Computed values

Formula  Symmetry  System  Functional  Remark  Result
CaSiSe3  Pm-3m  -  HSE  -  frequency of the lowest Γ-point optical mode (negative values denote imaginary frequencies) -129.2 cm^-1
Tl5Se2I(001) slab  #140  terminated by half a plane of I over 2 Tl  r2SCAN+rVV10  -  displacement of surface iodine atoms away from the middle of the slab -0.08 Å
BaCF(010) slab  #12  10.8 Å slab  HSE  -  mean nearest-neighbour (NN) spacing 2.130 Å; extent of the slab's atomic coordinates along the surface normal 8.630 Å; shortest interatomic distance 1.248 Å
ZrIn5  Cm  -  r²SCAN  -  volume per atom 24 Å^3/atom
Nb6RuAu intermetallic  #200  -  r²SCAN  -  DOS at the Fermi level 0.62 per eV per atom
Zr5Sn4 intermetallic  #193  -  r²SCAN  -  heat of formation -0.7 eV per atom
SrLa2AlO  P4/mmm  -  r2SCAN+rVV10  -  size of the La NMR quadrupolar coupling CQ 55.1 MHz; highest La NQR frequency 11.8 MHz; aluminum electric field gradient (Vzz) 0.13 ×10²¹ V/m²; electric field gradient asymmetry η at the aluminum nucleus 0.00; size of the Al NMR quadrupolar coupling CQ 0.464 MHz; highest Al NQR frequency 0.139 MHz
BaCaPd2Ga2 intermetallic  #164  -  r²SCAN  -  mean Bader charge on barium atoms 1.24 e; mean Bader charge on calcium atoms 1.37 e; mean Bader charge on palladium atoms -1.14 e; mean Bader charge on gallium atoms -0.16 e
In3P2Bi  #119  -  PET-OMat-S (machine-learned potential)  -  volume per atom 31 Å^3/atom
Ba2RhTiO6  Fm-3m  -  HSE  -  maximum absolute site-projected moment within Rh spheres 0.46 Bohr magnetons
Na4Au2SbAs  #38  -  HSE  -  calculated Eg (direct) 0.75 eV; calculated SOC-corrected band gap 0.62 eV; calculated Eg^dir (with SOC) 0.65 eV
alpha-NbO2  #88  under biaxial strain of +1% in the (001) plane, other dimensions fixed  r²SCAN  without LO-TO splitting  highest Γ-point phonon frequency 759 cm^-1
In4Al3N2As5  #160  -  r²SCAN  -  volume per atom 22 Å^3/atom
CaIr2P2 (calcium iridium phosphide)  #154  phosphorus-site silicon, optimal growth conditions for forming the defect  r2SCAN with HSE06 band edges  -  formation energy at the VBM for charge state 0 0.62 eV; formation energy at the VBM for charge state -1 0.63 eV
Cd3Hg2Zn3S8 (cadmium mercury zinc sulfide)  #156  -  GLLB-SC  -  directionally averaged hole effective mass (harmonic mean) 0.438 m₀
ScIrCl6  C2  -  r2SCAN+rVV10  -  average electron effective mass 4.30 m₀
AlAs(110)/Sb2S3(100) interface  -  -  r2SCAN+rVV10  -  interface separation energy 0.40 J/m2; shortest interatomic distance across the interface 2.41 Å; interface dipole 0.74 eV
PbC4N6  #62  -  r²SCAN  -  hull distance 301 meV/atom; cohesive energy 5.35 eV per atom; calculated density 3.45 g/cm3; spin-orbit-corrected formation energy per atom 0.326 eV per atom
RuGe(110)/Si(110) interface  -  -  r2SCAN+rVV10  -  interface separation energy 2.60 J/m2; shortest interatomic distance across the interface 2.30 Å; interface dipole 0.189 eV
Y2ZrC2N  #12  -  GGA-PBEsol  -  isotropic aggregate VP 7.281 km/s; transverse wave speed cT in a polycrystalline solid 4.251 km/s; Debye temperature from elastic constants 579.2 K
LaSc3As4Se4  #6  -  N12  -  heat of formation -1.2 eV per atom
CaLaY2 intermetallic  #99  -  r²SCAN  -  hull distance 58 meV/atom; cohesive energy 3.51 eV per atom; calculated density 4.01 g/cm3
Ti2Co4CuRh intermetallic  #123  external pressure of 7.5 GPa  PET-OMat-S (machine-learned potential)  -  volume per atom 12 Å^3/atom
K4CdAsP  #160  -  GGA-PBEsol  -  volume per atom 36 Å^3/atom
BaPdPtO6 (barium palladium platinum oxide)  #149  at T = 300 K  r²SCAN  -  median group velocity of heat-carrying phonons along the direction of highest thermal conductivity 1.8 km/s; median relaxation time τ of the heat carriers in the direction of maximum thermal conductivity 8.1 ps
TiFeSn intermetallic  #62  -  r²SCAN  -  electron occupation of the 5p subshell per tin atom 3.3; normalized first moment of the occupied Sn 5p projected density of states about EF -3.64 eV
C10H10BaO8S2  C2/c  -  r2SCAN+rVV10 and r2SCAN  -  Fröhlich polaron constant α of conduction electrons 11.4; average longitudinal optical (LO) phonon energy 31 meV
AsSe5  #8  -  r2SCAN+rVV10  -  As 4s projected DOS at the Fermi level (states/eV per As atom) 0.075; As 4p projected DOS at the Fermi level (states/eV per As atom) 0.065; Se 4p projected DOS at the Fermi level (states/eV per Se atom) 0.24
W2Mo2Si7Ge  #107  -  r²SCAN  -  frequency of the lowest Γ-point optical mode (negative values denote imaginary frequencies) 155.2 cm^-1
RbCuSb2Se4·H2O  #62  -  r²SCAN  -  hydrogen electric field gradient (Vzz) 3.89 ×10²¹ V/m²; electric field gradient asymmetry η at the hydrogen nucleus 0.14; size of the H NMR quadrupolar coupling CQ 0.269 MHz; highest H NQR frequency 0.211 MHz
Ag3Zn5 intermetallic  #65  -  r²SCAN  -  Ag 4d projected DOS at the Fermi level (states/eV per Ag atom) 0.031; Zn 3d projected DOS at the Fermi level (states/eV per Zn atom) 0.004
CrN (chromium nitride)  #216  -  r²SCAN  metallic, and in good metals electrons carry most of the heat  K/G 2.30; longitudinal sound velocity vL 8.22 km/s; transverse elastic wave velocity vt 4.32 km/s; mean acoustic wave velocity 4.83 km/s; characteristic Debye temperature Θ 655 K; minimum lattice contribution to the thermal conductivity 1.9 W m⁻¹ K⁻¹